Computed values

Ga2MgTe4 (I-4, tetragonal)
functional: rev-vdW-DF2
calculated band gap Eg: 1.31 eV